Within DD-RSH-CAM, a Li-on-Ca substitution in strontium calcium oxide Sr3CaO4 (space group No. 65) is found to have a (0/-) charge transition level above the VBM of 1.91 eV and a (0/-) charge transition level below the CBM of 4.52 eV.
Within r²SCAN+rVV10, a (110)-oriented surface of rubidium tin telluride Rb2SnTe5 (space group No. 140) (a half-occupied layer of Rb termination above Te) is found to have an offset of occupied surface levels above the VB edge of 0.10 eV and a half the trace of the surface stress tensor (tensile positive) of 0.0 N/m.
Within r2SCAN, Zr2AuN (space group Cmcm) is found to have an imaginary dielectric function ε2 (interband only) at 3 eV of 12 and an imaginary dielectric function ε2 (interband only) at 5 eV of 8.9.
Hg2Zn3S2Te3 (space group No. 44) was studied in PET-MAD-S 1.6 (machine-learned potential) (remark: without LO-TO splitting), where its highest-frequency Γ mode without LO–TO splitting equals 272 1/cm.
Within r2SCAN, intermetallic Y3HfCo8 (space group No. 160) is found to have an average volume per atom of 15.0 Å³ per atom.
Within HSE06, MgV2F6 (space group C2/m) (temperature: 300) (remark: without scattering by spins) is found to have a lattice contribution to the thermal conductivity at room temperature, maximum over all directions (Boltzmann transport, HSE06) of 19.02 W/(m·K), a HSE06-BTE average κ_lat at room temperature with no isotope scattering of 12.56 W/(m·K), a lattice thermal conductivity along the a axis at room temperature from the Boltzmann transport equation with HSE06 of 10.95 W/(m·K), a bb component of the lattice thermal conductivity tensor at room temperature (BTE with HSE06 force constants) of 19.02 W/(m·K) and a c-axis κl at room temperature obtained by solving the BTE at the HSE06 level of 7.69 W/(m·K).
RbIBr4 (space group No. 15) was studied in r²SCAN + spin-orbit coupling, where its valence-band spin splitting equals 0.00 meV, its VB spin-splitting coefficient α equals 0.00 eV Å, its spin splitting of the conduction band equals 0.00 meV and its spin-splitting strength α in the conduction band equals 0.00 eV Å.
Within r2SCAN, the yttrium nickel gallium germanide YNiGa3Ge (space group No. 107) is found to have a shear modulus G of 44.5 GPa, an E-modulus of 115 GPa, a transverse contraction ratio of 0.29, a mass density of 6.86 g/cc, a bulk modulus under hydrostatic loading of 92.9 GPa and a universal anisotropy index A^U of 0.14.
Within a calculation of effective masses (r²SCAN on HSE06's structure, without spin-orbit coupling), SiC (space group P63) is found to have an energy separation between the highest and second-highest valence bands at the VBM k-point of 0.08 eV.
Within r2SCAN, Y2MgCoC (space group P4/mmm) is found to have a volume dependence of the magnetic moment, ∂ln m/∂ln V of 2.33 and a bulk modulus under hydrostatic loading of 83.8 GPa.
Within r2SCAN, Cs2YMg3F12 (space group R-3m) is found to have a DOS at EF of 0.51 per eV per atom.
Zn2GaVN4 (space group Pbca) (gap: HSE06) was studied in the Bethe-Salpeter equation (on r²SCAN's bands), where its Bethe-Salpeter binding energy Eb of the first singlet exciton equals 0.402 eV, its first bright exciton energy above S1 equals 199 meV, its splitting between the lowest singlet and the first non-dark singlet equals 129 meV, its total oscillator strength of the first bright excitonic transition equals 0.16 per nm³, its polarization-maximized oscillator strength of the lowest bright excitonic transition equals 0.5 per nm³ and its singlet–triplet exchange splitting of the lowest exciton equals 77.7 meV.
Within r²SCAN+U+rVV10 shifted to the HSE06 gap, PbV(OH)2F3 (space group No. 2) is found to have a refractive index n at 28° from [100] (λ = 589 nm) of 1.75, a n(589 nm) at 38° from c of 1.80 and an index of refraction at 30° to the b-axis for a wavelength of 589 nm of 1.82.
Within r²SCAN+rVV10, W2MoTe4Se2 (space group No. 187) is found to have a rate of change of the band gap with pressure of 50.5 meV/GPa, a computed band gap volume deformation potential of -1.60 eV, a computed logarithmic volume derivative of the minimum direct bandgap of -1.60 eV and a bulk modulus under hydrostatic loading of 31.6 GPa.
Within r²SCAN+rVV10, C12H14BrCuN2 (space group No. 2) is found to have a hole effective mass along a direction 16° from [10−1] of 33 m_e.
Within r²SCAN0, magnesium boronitride (Mg3BN3) (space group No. 123) (ε_biax = +3% in the (001) plane, all other strains zero) is found to have a computed smallest direct gap of 2.335 eV, an energy relative to the unstrained structure of 17.24 meV/atom and a half-trace of the in-plane stress tensor (compression negative) of 8.398 GPa.
Within r²SCAN+rVV10, C16H10F10KNO (space group No. 2) is found to have an O NQCC (absolute value) of 11.5 MHz, a highest nuclear quadrupole resonance frequency of oxygen of 3.11 MHz, a N-site Vzz of 8.18 ×10²¹ V/m², an EFG asymmetry parameter η at the N site of 0.23, a N NQCC (absolute value) of 4.04 MHz and a highest nuclear quadrupole resonance frequency of nitrogen of 3.26 MHz.
CdAu2SiS4 (space group No. 122) was studied in r²SCANh, where its static dielectric constant equals 5.5.
Within r²SCAN + spin-orbit coupling, spinel ZnSc2S4 (remark: The undoped crystal's own electrons and holes change the coefficient by 10 μV/K or more up to 10¹⁸ per cm³ at 900 K, and the second set's often at heavier doping and lower temperature too. Those values hang on the gap, and on giving electrons and holes the same relaxation time. r2SCAN usually makes a gap too narrow. HSE06 gives these bands a gap of 1.53 eV) is found to have an undoped Seebeck coefficient at 600 K in the density-of-states scattering model of -744 uV/K and an undoped Seebeck coefficient at 900 K in the density-of-states scattering model of -506 uV/K.
Within r2SCAN, the hafnium titanium germanide HfTiGe4 (space group No. 38) is found to have an elastic stiffness constant C44 of 72.7 GPa, an elastic stiffness constant C55 of 80.5 GPa and an elastic stiffness constant C66 of 101 GPa.
Co3NiSi4 (space group R3) was studied in r²SCAN with the coupling to phonons, where its r2SCAN Sommerfeld coefficient equals 10.26 mJ/(mol K²).
Ba2SrY2Cu2PtO10 (space group C2/m) was studied in r2SCAN, where its b-axis hole effective mass equals 3.4 m_e, its hole band mass in a direction inclined at 7° to [100] equals 4.4 m_e and its hole eff. mass (7° from ab-plane normal) equals 35 m_e.
C5H7N3 (space group No. 19) was studied in r²SCAN+rVV10, where its elastic stiffness constant C44 equals 4.6 GPa, its elastic stiffness constant C55 equals 9.9 GPa and its elastic stiffness constant C66 equals 11.4 GPa.
ZrCo2 on top of Si(110) was studied in r²SCAN with HSE06 band edges (remark: this method failed its lab check), where its Schottky barrier Φn equals 0.40 eV and its Schottky barrier Φp equals 0.72 eV.
Within r2SCAN, intermetallic CuAuGa (space group No. 107) is found to have a Cu-site Vzz of -2.09 ×10²¹ V/m², an EFG asymmetry parameter η at the Cu site of 0.00, a Cu NQCC (absolute value) of 11.1 MHz, a highest nuclear quadrupole resonance frequency of copper of 5.56 MHz, a Ga-site Vzz of -4.91 ×10²¹ V/m² and an EFG asymmetry parameter η at the Ga site of 0.00.
the cesium lanthanum mercury bromide CsLaHgBr6 (space group No. 149) (at a pressure of 1 GPa) was studied in rMS-RPBEl, where its average volume per atom equals 43.1 Å³ per atom.
Within r2SCAN, intermetallic Hf3NbZn4 (space group No. 123) is found to have a ρλ along the worst axis of 54.6 ×10⁻¹⁶ Ω m².
the copper plutonium fluoride CuPuF6 (space group No. 2) was studied in r2SCAN, where its computed smallest direct band-gap energy Eg,dir equals 0.91 eV and its bandgap calculated with spin–orbit coupling (SOC) equals 0.86 eV.
the lanthanum silver tin germanide La3Ag4Sn2Ge2 (space group No. 71) was studied in r2SCAN, where its CIE L* equals 75, its color coordinate a* equals 1, its CIELAB yellow-blue coordinate b* equals -2 and its chroma (C*ab) equals 2.
Within r²SCAN with the coupling to phonons, TiPt6Sn (space group I4/mmm) is found to have a r2SCAN Sommerfeld coefficient of 5.67 mJ/(mol K²).
intermetallic LaNiCuAl (space group No. 160) was studied in r2SCAN, where its shear modulus G equals 33.6 GPa, its E-modulus equals 88.8 GPa, its transverse contraction ratio equals 0.32, its mass density equals 6.23 g/cc, its bulk modulus under hydrostatic loading equals 81.4 GPa and its universal anisotropy index A^U equals 1.1.
intermetallic Sr4CaMg2 (space group No. 166) was studied in r2SCAN, where its ωp equals 2.52 eV, its √⟨v_F²⟩ equals 3.04 ×10⁵ m/s, its resistivity–mean free path product (ρλ) equals 25.9 ×10⁻¹⁶ Ω m², its lowest free-carrier plasma energy equals 2.29 eV, its highest plasma frequency ωp in any direction equals 2.93 eV and its electrical resistivity times electron mean free path (ρ·λ) for transport along the best axis equals 19.7 ×10⁻¹⁶ Ω m².